Simulation summary

- Ti5WZn2 [I4/mmm]: r2SCAN meta-GGA total DOS at the Fermi energy calculated with SOC 0.94 per eV per atom, spin-orbit-corrected cohesive energy E_coh 4.33 eV atom⁻¹
- Pd2Au2In3 [Cmmm]: r2SCAN meta-GGA Im ε_inter at ħω = 0.5 eV 89, Im ε_inter at ħω = 0.75 eV 49, Im ε_inter at ħω = 1 eV 31, Im ε_inter at ħω = 1.25 eV 17, Im ε_inter at ħω = 1.5 eV 14, Im ε_inter at ħω = 2 eV 11
- CuHg₂InSe₄ [Cm, #8]: r2SCAN+rVV10 calculated VBM–CBM gap 0.00 eV
- Rb₂(AsF₆)Br [C2/m, #12]: HSE06 hybrid DFT calculated VBM–CBM gap 4.37 eV
- C₄H₄CuN₃O₃ [Pnma, #62]: r2SCAN+rVV10 density-of-states mass md* for holes 10 m0, VB effective density of states at room temperature 8.2e+20 per cm³, E(VB) − E(VB−1) 0.00 eV
- Ba2Zr7O16 [R-3], Ba on Zr's site, site 18f at 0.0 0.37 0.88: HSE06 hybrid DFT (0/2-) level relative to the valence band maximum 1.60 eV, (0/2-) level's depth below the conduction band minimum 3.83 eV
- Au₂InSb [P4/mmm, #123]: PBEsol+D3(BJ) enthalpy of formation -0.09 eV atom⁻¹
- Tl₂BaSe₂ [R3̄m, #166]: HSE06+D3 calculated VBM–CBM gap 1.94 eV
- SrAg₆Sb₂ [P4/mmm, #123]: r2SCAN meta-GGA spectral width of the hyperbolic regime 0.25 eV, mean interband ε″ (800–2500 nm) 20
- LiSr₄Tm₃Se₈ [R3̄m, #166]: r2SCAN+rVV10 V/N 25.7 Å³/atom
- MgYAlPb2 [P3m1]: HSE03 V/N 27.3 Å³/atom
- HfNi2Cu [P4/mmm]: DFT (PBEsol) frequency of the lowest Γ-point optical mode (negative values denote imaginary frequencies) 120.5 cm⁻¹
- P4/mmm TiAlN2(001) [rock salt (100)] on Pm-3m Sr3BiN(110): r2SCAN+rVV10 with HSE06 band edges (remark: this method failed a lab check: a barrier's change between two metals on one substrate) electron injection barrier 0.45 eV
- NaPbB5O9 [P21/c]: r2SCAN shifted to the HSE06 gap+SOC E_onset (direct absorption, α = 1/μm) 5.54 eV, calculated absorption onset relative to the band gap 0.03 eV, E_onset (direct absorption, α = 10/μm) 5.66 eV, coefficient of direct absorption for 589 nm light 0.00 per μm, ideal solar cell efficiency for a 0.5 μm thick absorber with direct absorption only 0.0 %
- NbIrGa [P6̄m2, #187], 193Ir Mössbauer effect: r2SCAN meta-GGA chemical isomer shift of Ir relative to iridium metal 0.37 mm/s
- Lu₂Be₂CoAlO₈ [P2₁/c, #14]: r2SCAN meta-GGA G-modulus 94 GPa, elastic modulus 243 GPa